crystal & space group & theory & remark & formation energy [eV/atom] \\
\hline
YBaLiICl$_5$ & #1 & r2SCAN & - & -2.47 \\
ordered In$_{0.25}$Sc$_{0.75}$N & #44 & PBEsol & - & -1.42 \\
AcCsTe$_2$ & #166 & HSE06 & - & -1.73 \\
ZnYAsO & #166 & r²SCAN+D3(BJ) & - & -2.06 \\
Li$_2$Ni$_2$S$_3$O$_{12}$ & #9 & r²SCAN+U & - & -1.73 \\
CTe2 & Pbcn & rVV10 & - & 1.09 \\
HfZrRu2 & P4/mmm & r2SCAN & - & -0.79 \\
ordered ZrS$_{1.25}$Se$_{0.75}$ & #6 & LDA & doubtful: it includes the strain energy of another functional's geometry & -1.54 \\
IrCa$_2$Ge$_3$ & #69 & r2SCAN & - & -0.63 \\
Pt$_2$TiSc & #8 & r2SCAN & - & -1.16 \\
Sb2TeCl & R-3m & r²SCAN+rVV10 & - & -0.39 \\
ScYLi$_2$Te$_4$ & #74 & BLYP & doubtful: it includes the strain energy of another functional's geometry & -1.34 \\
orthorhombic Li2SrSiTe4 & I222 & MS2 & doubtful: it includes the strain energy of another functional's geometry & -0.90 \\
AuLa$_2$Ba & #99 & r²SCAN+SOC & - & -0.37 \\
HgAgCsTe$_2$ & #12 & r²SCAN+rVV10 & - & -0.54 \\
Sr2Pd6AlSi & C2/m & r2SCAN & - & -0.69 \\
CsLiYI5 & C2/c & r²SCAN+rVV10 & - & -1.58 \\
Mn$_3$Nb$_2$Si & #166 & r²SCAN+rVV10 & - & -0.35 \\
SnPtZr & #189 & r2SCAN & - & -0.89 \\
ScFrTe$_2$ & #194 & AM05+SOC & doubtful: it includes the strain energy of another functional's geometry & -1.15 \\
SnPt$_2$Te$_3$ & #12 & r2SCAN & - & -0.40 \\
Tb2CrSbO7 & Imma & r²SCAN+U & - & -2.98 \\
RuCaN & #131 & HSE06 & - & -0.42 \\
SnInPt$_2$Sr & #11 & r2SCAN & - & -0.82 \\